DFT results

When ordered Al0.8Ga0.2P0.2As0.8 (space group R3m) is calculated with PBEsol, the orientationally averaged effective hole mass (harmonic average) is 0.206 m_e.
We ran r2SCAN+U+rVV10 on the (10-11) surface of CsNiBr3 (space group P63/mmc) (ending in 0.5 Br (out of 2 Br) over half a plane of Ni, 1.5 Br (out of 2 Br) and CsBr) and found that its shift of the outer Br atoms toward the vacuum, relative to the slab midplane is 0.25 Å.
When the (010) surface of Ag(NH3)Br (space group P21/m) (ending in H over AgNHBr, from the bulk band edges) is calculated with r2SCAN+rVV10, the surface EA is 2.84 eV.
We ran r2SCAN+U shifted to the HSE06 gap on ZnMnSi2O6 (space group C2/c) and found that its refractive index at 589 nm for light polarized at 9° to a is 1.69, its refractive index along the b axis at 589 nm is 1.70 and its n (λ = 589 nm, E nearly ⊥ ab) is 1.74.
We ran r2SCAN with HSE06 band edges on an O vacancy in B-Ta2O5 (Wyckoff site 8f, x = 0.11, y = 0.45, z = 0.97) (remark: further charges may be stable) and found that its free-to-bound emission linewidth at 300 K (hole capture in charge state +1) is 0.67 eV.
When Cu2SiTe3 (space group Cmc21) is calculated with MGGAC, the me* is 0.36 m_e.
We ran r2SCAN on intermetallic MnPt2Cu6 (space group C2/m) and found that its 11 component of the elastic stiffness tensor in Voigt notation is 212 GPa, its 12 component of the elastic stiffness tensor in Voigt notation is 160 GPa, its 13 component of the elastic stiffness tensor in Voigt notation is 148 GPa, its 22 component of the elastic stiffness tensor in Voigt notation is 216 GPa, its 23 component of the elastic stiffness tensor in Voigt notation is 150 GPa and its 33 component of the elastic stiffness tensor in Voigt notation is 234 GPa.
When C6H16I4N2Pb (space group P21/c) is calculated with r2SCAN+rVV10, the formation energy relative to the convex hull is 134 meV atom⁻¹, the cohesive energy of the solid is 3.76 eV atom⁻¹, the crystal density is 3.23 g/cc and the spin-orbit-corrected formation energy per atom is -0.226 eV atom⁻¹.